1. YMnRuSi2 (space group I-4m2): MACE-MPA-0 (machine-learned potential) conventional cell volume 164.4 Å³, number of atoms in the cell 10
2. InAlO3 (space group R3c): DFT (PBEsol) conventional cell volume (hexagonal axes) 306.4 Å³, number of formula units Z 6
3. Pb2SeS (space group P4/mmm): DFT-LDA conventional cell volume 103.3 Å³, number of formula units Z 1, volume per atom 25.83 Å³
4. Sr2Ca3V3O13 (space group P1): r2SCAN+rVV10 conventional cell volume 582.1 Å³, number of formula units Z 2
5. tantalum nitride (TaN) (space group P63mc): PET-OMat-S (machine-learned potential) conventional cell volume 52.70 Å³, number of formula units Z 2, volume per atom 13.18 Å³
6. Al2S2IBr (space group Cm): rev-vdW-DF2 conventional cell volume 340.9 Å³, number of formula units Z 2
7. AuNi8CuSn2 (space group P3m1): DFT (PBEsol) conventional cell volume 149.6 Å³, number of formula units Z 1, volume per atom 12.47 Å³
8. Rb2CuCoCl6 (space group C2/m): r2SCAN+U conventional cell volume 486.6 Å³, number of formula units Z 2
9. Ba2SeTe (space group P4/mmm): DFT-LDA conventional cell volume 150.5 Å³, number of formula units Z 1, volume per atom 37.61 Å³
10. CuLaO2 (space group C2/m): SevenNet-l3i5 (machine-learned potential) conventional cell volume 146.6 Å³, number of atoms in the cell 8
11. KFeI4 (space group P4/nbm): r2SCAN+rVV10 conventional cell volume 497.6 Å³, number of atoms in the cell 12, volume per atom 41.47 Å³
12. CsNbCl6 (space group R-3): r2SCAN+rVV10 conventional cell volume (hexagonal axes) 675.4 Å³, number of atoms in the cell 24, volume per atom 28.14 Å³
13. Hf3GeO8 (space group R-3): DFT (PBEsol) conventional cell volume (hexagonal axes) 381.1 Å³, number of atoms in the cell 36
14. HfZr3S8 (space group Pmmm): DFT (PBE) conventional cell volume 244.3 Å³, number of formula units Z 1
15. Co2Fe (space group I4/mcm): MACE-MPA-0 (machine-learned potential) conventional cell volume 141.4 Å³, number of formula units Z 4
16. WNbC2 (space group Imm2): DFT (PBE) conventional cell volume (Z = 2) 88.00 Å³
17. Zr2NbPd (space group P4/mmm): r2SCAN meta-GGA conventional cell volume 77.33 Å³, number of formula units Z 1
18. KLaTaMoO6 (space group P1): r2SCAN meta-GGA conventional cell volume (Z = 1) 129.7 Å³
19. ordered GaAs0.25Sb0.75 (space group P-43m): PBE+D3(BJ) conventional cell volume 218.3 Å³, number of atoms in the cell 8
20. Ti2MoP2 (space group P4/mbm): BLYP conventional cell volume 150.4 Å³, number of atoms in the cell 10
21. B2NAs (space group P3m1): DFT-LDA conventional cell volume 37.96 Å³, number of formula units Z 1, volume per atom 9.489 Å³
22. LaYNb2O8 (space group I-4): DFT (PBEsol) conventional cell volume 311.5 Å³, number of atoms in the cell 24, volume per atom 12.98 Å³
23. Mn2NiAl (space group F-43m): r2SCAN meta-GGA conventional cell volume (Z = 4) 205.8 Å³
24. vacancy-ordered double perovskite cesium hexabromostannate: DFT (PBEsol) conventional cell volume 1261 Å³, number of atoms in the cell 36